DFT results

monoclinic ScSbSe<sub>2</sub> (P2<sub>1</sub>/m, No. 11) was studied in r2SCAN+rVV10, where its cell volume equals 221.0 Å³, its number of atoms in the cell equals 8 and its volume per atom equals 27.62 Å³.